Computed values

## CrFePtNi (Pmm2)
rSCAN results
cell volume V: 51.35 Å³
number of atoms in the cell: 4

## TaSTe (F-43m)
MACE-MPA-0 (machine-learned potential) results
cell volume V (48 atoms): 1208 Å³

## CdZnSeTe (R3m)
PET-OMat-S (machine-learned potential) results
cell volume V (hexagonal axes, 12 atoms): 358.0 Å³

## InGa3Te4 (P3m1)
PBE+D3(BJ) results
cell volume V (8 atoms): 249.0 Å³

## Sc2Pd2AgAu (Amm2)
HSE06 results
cell volume V: 212.8 Å³
number of atoms in the cell: 12

## GaInN<sub>2</sub> (R-3m)
PET-MAD-S 1.6 (machine-learned potential) results
cell volume V (hexagonal axes): 263.7 Å³
number of formula units Z: 6

## NiGaGe (F-43m)
r2SCAN results
cell volume V (12 atoms): 177.8 Å³

## SnSrRu<sub>2</sub>O<sub>6</sub> (Imm2)
PBEsol results
cell volume V: 236.7 Å³
number of formula units Z: 2
volume per atom: 11.83 Å³

## NaTcF<sub>6</sub> (R-3)
r2SCAN results
cell volume V (hexagonal axes): 355.2 Å³
number of formula units Z: 3

## KTlO2 (R-3m)
PET-MAD-S 1.6 (machine-learned potential) results
cell volume V (hexagonal axes, 12 atoms): 188.7 Å³

## Mo<sub>2</sub>W<sub>7</sub> (P-3m1)
PET-OMat-S (machine-learned potential) results
cell volume V (Z = 1): 144.8 Å³

## zinc metastannate (ZnSnO<sub>3</sub>) (C2/m)
PBE results
cell volume V (20 atoms): 255.8 Å³

## Sc<sub>4</sub>Pt<sub>2</sub>CuCd (C2/m)
PBEsol results
cell volume V: 286.1 Å³
number of atoms in the cell: 16
volume per atom: 17.88 Å³

## TaWO<sub>4</sub> (Pmn2<sub>1</sub>)
PBEsol results
cell volume V (12 atoms): 136.3 Å³

## defect chalcopyrite mercury thiogallate (I-4)
PBEsol results
cell volume V (14 atoms): 310.6 Å³

## Ni (Fm-3m)
WC results
cell volume V: 41.63 Å³
number of atoms in the cell: 4

## In<sub>2</sub>AlN<sub>2</sub>P (C2)
r2SCAN results
cell volume V (12 atoms): 201.0 Å³

## ordered W<sub>0.5</sub>Mo<sub>2.5</sub>Al (P-4m2)
PBEsol results
cell volume V: 119.5 Å³
number of atoms in the cell: 8

## Li3NbS4 (P-43m)
PET-MAD-S 1.6+D3(BJ) (machine-learned potential) results
cell volume V (8 atoms): 213.9 Å³

## Cr<sub>2</sub>SeTe (P-6m2)
PBE results
cell volume V: 85.40 Å³
number of formula units Z: 1

## AlGaV<sub>2</sub>O<sub>8</sub> (Cm)
MACE-MPA-0 (machine-learned potential) results
cell volume V: 276.7 Å³
number of formula units Z: 2

## Ti3AlC2 (P63/mmc)
r2SCAN results
cell volume V (Z = 2): 152.3 Å³
volume per atom: 12.69 Å³

## Rb3Ta2AsS11 (Cc)
r2SCAN results
cell volume V: 1846 Å³
number of atoms in the cell: 68
volume per atom: 27.15 Å³

## CoBrCl (I2<sub>1</sub>2<sub>1</sub>2<sub>1</sub>)
r²SCAN+U results
cell volume V (Z = 4): 344.4 Å³
volume per atom: 28.70 Å³